Simulation summary

In5As2P2Sb [P1], 44% unlike-species pairs, P1 ordering | MACE-MPA-0 (machine-learned potential) | V/N: 29.5 Å3/atom
LaPdAl5 [P4/mmm] | r²SCAN | V/N: 19.6 Å3/atom
Ta5W [P-3m1] | HSE | V/N: 17.7 Å3/atom
TiNbNi2Zn2 [P-3m1] | HSE | V/N: 13.5 Å3/atom
Sc2Mn4SiGeC2 [Amm2] | r2SCAN+rVV10 | V/N: 13.0 Å3/atom
YNiRhSn [F-43m] | r²SCAN | V/N: 17.5 Å3/atom
RbCeTiS4 [P21/m] | r2SCAN+rVV10 | V/N: 27.5 Å3/atom
SrAl4 [I4/mmm] | r2SCAN+rVV10 | V/N: 21.7 Å3/atom